Formula; Symmetry; Case; Method; Result
Se8 Si1 V4; F4̄3m, No. 216; -; PBEsol+DMFT; γ 75.19 mJ/(mol K²)
Al11 Cu1 Mg17; Cm, No. 8; -; r2SCAN; "hull distance 13 meV per atom; cohesive energy Ec 2.53 eV per atom; density of states at the Fermi energy 0.31 per eV per atom; γ_band 21.5 mJ/(mol K²); theoretical density 2.28 g/cm3"
Ag2 Hf1 Pd9; P4/mmm, No. 123; -; r2SCAN; "hull distance 28 meV per atom; cohesive energy Ec 4.41 eV per atom; density of states at the Fermi energy 0.73 per eV per atom; γ_band 20.8 mJ/(mol K²); theoretical density 11.99 g/cm3; formation energy with SOC -0.330 eV per atom"
Co2 Fe1 Ni2; Cm, No. 8; -; PBEsol+DMFT; γ 72.90 mJ/(mol K²)
Mg3 Mn1 O4; Pmmm, No. 47; -; r²SCAN+U; "S_vib(50 K) 2.4 J/(mol K); S_vib(100 K) 16.8 J/(mol K); S_vib(200 K) 72.8 J/(mol K); S_vib(298 K) 127.2 J/(mol K); S_vib(600 K) 248.0 J/(mol K); S_vib(1000 K) 345.6 J/(mol K)"
Ag4 Al1 Zn4; I4/mmm, No. 139; -; r2SCAN; "hull distance 34 meV per atom; cohesive energy Ec 2.35 eV per atom; density of states at the Fermi energy 0.20 per eV per atom; γ_band 4.32 mJ/(mol K²); theoretical density 8.56 g/cm3"
wurtsalt ZnZrN₂; P3m1, No. 156; element: Zn; r²SCAN, harmonic, at constant volume; harmonic phonon specific heat Cph at 298 K using the r2SCAN functional 77.6 J/(mol K)
Pd1 Se5 V1; Cmcm, No. 63; -; r²SCAN+rVV10; "hull distance 69 meV per atom; cohesive energy Ec 3.71 eV per atom; density of states at the Fermi energy 0.24 per eV per atom; γ_band 3.92 mJ/(mol K²); theoretical density 6.18 g/cm3"
Ag3 Ga7; C2/m, No. 12; -; r2SCAN; "hull distance 97 meV per atom; cohesive energy Ec 2.76 eV per atom; density of states at the Fermi energy 0.31 per eV per atom; γ_band 7.4 mJ/(mol K²); theoretical density 7.69 g/cm3"
Ge1 Os3 Sc2; P6₃/mmc, No. 194; element: Ge; a learned potential, harmonic, on a structure that the potential relaxed and DFT didn't; "upper-to-lower edge frequency ratio of the lowest phonon band gap (machine-learning potential, 1 if no gap) 1.12; EZP (ML potential) 28.7 meV per atom; vibrational contribution to the entropy at T = 298 K (ML potential) 214.8 J/(mol K); Ge phonon band center (MLIP) 177 cm-1; 1D u_rms (Ge, 298 K, ML potential) 0.080 Å"
Pr(OH)3; P63/m; -; r2SCAN; "constant-volume heat capacity at 50 K 14.7 J/(mol K); constant-volume heat capacity at 100 K 44.8 J/(mol K); constant-volume heat capacity at 200 K 89.6 J/(mol K); constant-volume heat capacity at 298 K 113.4 J/(mol K); constant-volume heat capacity at 600 K 138.6 J/(mol K); constant-volume heat capacity at 1000 K 148.4 J/(mol K)"
Ag1 Ca2 Co1 N1; P4/mmm, No. 123; -; r2SCAN; "hull distance 57 meV per atom; cohesive energy Ec 3.82 eV per atom; density of states at the Fermi energy 0.41 per eV per atom; γ_band 4.85 mJ/(mol K²); theoretical density 4.76 g/cm3"
Ga2 Rh1 Sr1; R3̄m, No. 166; -; r2SCAN; "hull distance 67 meV per atom; cohesive energy Ec 3.87 eV per atom; density of states at the Fermi energy 0.49 per eV per atom; γ_band 4.60 mJ/(mol K²); theoretical density 6.24 g/cm3"
MgTiIrGa; F-43m; -; r2SCAN; "S_vib(50 K) 9.6 J/(mol K); S_vib(100 K) 35.2 J/(mol K); S_vib(200 K) 82.8 J/(mol K); S_vib(298 K) 117.6 J/(mol K); S_vib(600 K) 183.6 J/(mol K); S_vib(1000 K) 234.0 J/(mol K)"
Cu8 Si1; I4/mmm, No. 139; -; r2SCAN; "hull distance 16 meV per atom; cohesive energy Ec 4.01 eV per atom; density of states at the Fermi energy 0.28 per eV per atom; γ_band 6.03 mJ/(mol K²); theoretical density 8.60 g/cm3"
Mg1 Ni1 Zn1; Imma, No. 74; -; PBEsol+DMFT; γ 3.204 mJ/(mol K²)
Cr1 Fe1 Ru2 Ta2; C2/m, No. 12; +4.5% uniaxial strain parallel to [100]; PBEsol+DMFT; γ 27.780 mJ/(mol K²)
Mg1 O1 Sc1 Zr2; P4/mmm, No. 123; -; r2SCAN; "hull distance 120 meV per atom; cohesive energy Ec 5.18 eV per atom; density of states at the Fermi energy 0.55 per eV per atom; γ_band 6.50 mJ/(mol K²); theoretical density 4.93 g/cm3"
Al2 As2 In1 Sb1; P3m1, No. 156; -; r2SCAN; third-law entropy at 298.15 K 195.30 J/(mol K)
Eu(CH₃ON)₂(HCO₂)₃; C2, No. 5; -; r2SCAN; "constant-volume heat capacity at 50 K 85 J/(mol K); constant-volume heat capacity at 100 K 180 J/(mol K); constant-volume heat capacity at 200 K 258 J/(mol K); constant-volume heat capacity at 298 K 305 J/(mol K); constant-volume heat capacity at 600 K 420 J/(mol K); constant-volume heat capacity at 1000 K 503 J/(mol K)"
MnFeAlB2; C2/m; -; PBEsol+DMFT; γ 37.915 mJ/(mol K²)
Se2 Ti3; I4/mmm, No. 139; -; r²SCAN+rVV10; "hull distance 43 meV per atom; cohesive energy Ec 5.09 eV per atom; density of states at the Fermi energy 0.39 per eV per atom; γ_band 4.55 mJ/(mol K²); theoretical density 5.39 g/cm3"
La2 Sb1 Se1; P4/mmm, No. 123; -; r²SCAN+rVV10; "hull distance 18 meV per atom; cohesive energy Ec 5.38 eV per atom; density of states at the Fermi energy 0.41 per eV per atom; γ_band 3.88 mJ/(mol K²); theoretical density 6.29 g/cm3; formation energy with SOC -1.890 eV per atom"
ZrGa; I41/amd; -; r2SCAN; "S_vib(50 K) 4.6 J/(mol K); S_vib(100 K) 19.6 J/(mol K); S_vib(200 K) 46.2 J/(mol K); S_vib(298 K) 64.4 J/(mol K); S_vib(600 K) 98.2 J/(mol K); S_vib(1000 K) 123.6 J/(mol K)"